DFT results

Q: What does r2SCAN+U give for Cr₂LiO₅ in C2/c?
A: The crystal density is 3.47 g cm⁻³, the signed distance to the hull of all other phases (positive above) is 95 meV atom⁻¹ and the total DOS at the Fermi energy is 0.24 per eV per atom.

Q: What does r2SCAN give for Fe₄ThP₂ in P4₂/mnm?
A: The crystal density is 8.46 g cm⁻³, the signed distance to the hull of all other phases (positive above) is 56 meV atom⁻¹, the energy of cohesion is 5.07 eV/atom and the total DOS at the Fermi energy is 0.43 per eV per atom.

Task: estimate the r2SCAN+rVV10 result for RhSrIO₆ in P312.
Answer: crystal density 5.50 g cm⁻³ and energy of cohesion 4.27 eV/atom

Task: estimate the PBE+D3(BJ) result for TiSSe in P-3m1.
Answer: crystal density 4.585 g cm⁻³, mean nearest-neighbor separation 2.476 Å, lattice parameter a 3.413 Å, c-axis length 11.41 Å and average Ti-site bond length (6 nearest neighbors) 2.476 Å

Task: estimate the r2SCAN result for Li3Co4MnO8 in P-1.
Answer: crystal density 5.21 g cm⁻³, signed distance to the hull of all other phases (positive above) 68 meV atom⁻¹ and energy of cohesion 4.76 eV/atom

Task: estimate the PBE result for EuIrCu in Imma.
Answer: crystal density 12.53 g cm⁻³, signed distance to the hull of all other phases (positive above) -13 meV atom⁻¹, energy of cohesion 4.63 eV/atom and total DOS at the Fermi energy 1.23 per eV per atom

Q: What does r2SCAN give for Be₁₅Hf₆B₈ in Fm-3m?
A: The crystal density is 7.23 g cm⁻³, the signed distance to the hull of all other phases (positive above) is 369 meV atom⁻¹, the energy of cohesion is 5.21 eV/atom and the total DOS at the Fermi energy is 0.10 per eV per atom.

Q: What does r2SCAN+U+rVV10 give for NiCuBr₄ in P2₁?
A: The crystal density is 5.11 g cm⁻³.

Task: estimate the r2SCAN result for KMoC₂O₆ in R-3.
Answer: crystal density 3.29 g cm⁻³, signed distance to the hull of all other phases (positive above) 62 meV atom⁻¹ and energy of cohesion 5.56 eV/atom

Experimentally, AlTaO4 (alumotantite, Pbcn) has a density of 7.47 g/cm³.
Q: What does PBE give for aluminium tantalate in Pnc2?
A: The crystal density is 7.25 g cm⁻³, the signed distance to the hull of all other phases (positive above) is 57 meV atom⁻¹ and the energy of cohesion is 6.88 eV/atom.

Q: What does r2SCAN give for Cr₃Co₃Se₈ in R-3m?
A: The crystal density is 5.78 g cm⁻³, the signed distance to the hull of all other phases (positive above) is 26 meV atom⁻¹ and the energy of cohesion is 3.80 eV/atom.

Task: estimate the r2SCAN result for Mn4O5 in P21/m.
Answer: crystal density 4.93 g cm⁻³, signed distance to the hull of all other phases (positive above) 38 meV atom⁻¹ and energy of cohesion 5.02 eV/atom

Q: What does r2SCAN give for CuRbF₄ in Immm?
A: The crystal density is 3.77 g cm⁻³, the signed distance to the hull of all other phases (positive above) is 27 meV atom⁻¹ and the energy of cohesion is 3.54 eV/atom.

Q: What does r2SCAN+D4 give for Zr₂I₃Br₃ in P-62m?
A: The crystal density is 4.54 g cm⁻³ and the signed distance to the hull of all other phases (positive above) is 7 meV atom⁻¹.

Q: What does r2SCAN give for GaAsP2O8 in P1?
A: The crystal density is 3.35 g cm⁻³, the signed distance to the hull of all other phases (positive above) is 33 meV atom⁻¹ and the energy of cohesion is 4.99 eV/atom.

Task: estimate the r2SCAN result for Cd₂BiNaSe₄ in P-3m1.
Answer: crystal density 5.71 g cm⁻³, signed distance to the hull of all other phases (positive above) 40 meV atom⁻¹ and energy of cohesion 2.72 eV/atom

Task: estimate the r2SCAN result for Ni₃Li₅O₈ in P-1.
Answer: crystal density 4.45 g cm⁻³, signed distance to the hull of all other phases (positive above) 95 meV atom⁻¹, energy of cohesion 4.33 eV/atom and total DOS at the Fermi energy 0.20 per eV per atom

In experiments on ScAlO3 (Pnma), the density is 4.28 g/cm³ (perovskite).
Task: estimate the r2SCAN result for ScAlO3 perovskite in Pnma.
Answer: crystal density 4.29 g cm⁻³, signed distance to the hull of all other phases (positive above) 14 meV atom⁻¹ and energy of cohesion 6.80 eV/atom

In the lab, BiSI (Pnma) shows a density of 6.75 g/cm³ (paraelectric phase I, X-ray density).
Task: estimate the r2SCAN+rVV10 result for demicheleite-(I) (BiSI) in Pnma.
Answer: crystal density 6.60 g cm⁻³, signed distance to the hull of all other phases (positive above) -21 meV atom⁻¹ and energy of cohesion 2.86 eV/atom

Task: estimate the r2SCAN+rVV10 result for Au₃RbCs₂As₂ in R-3m.
Answer: crystal density 7.12 g cm⁻³, signed distance to the hull of all other phases (positive above) 32 meV atom⁻¹ and energy of cohesion 3.05 eV/atom

As measured, LiCoO2 (layered rhombohedral, R-3m) has a density of 5.05 g/cm³.
Q: What does r2SCAN+U give for lithiated spinel lithium cobaltate?
A: The crystal density is 5.13 g cm⁻³ and the signed distance to the hull of all other phases (positive above) is -56 meV atom⁻¹.

Experiment gives NaSbS2 (β, NaCl type, high-temperature modification, Fm-3m) a density of 3.6 g/cm³ (X-ray density).
Q: What does r2SCAN give for monoclinic sodium antimony disulfide?
A: The crystal density is 3.56 g cm⁻³, the signed distance to the hull of all other phases (positive above) is -55 meV atom⁻¹ and the energy of cohesion is 3.19 eV/atom.

Q: What does r2SCAN give for La₂PbS₄ in I-42d?
A: The crystal density is 5.95 g cm⁻³, the signed distance to the hull of all other phases (positive above) is 14 meV atom⁻¹ and the energy of cohesion is 5.19 eV/atom.

Experimentally, Hg3TeCl4 (orthorhombic) has a density of 6.52 g/cm³.
Q: What does PBE give for Hg₃TeCl₄ in P3?
A: The crystal density is 4.24 g cm⁻³, the signed distance to the hull of all other phases (positive above) is 27 meV atom⁻¹ and the energy of cohesion is 1.63 eV/atom.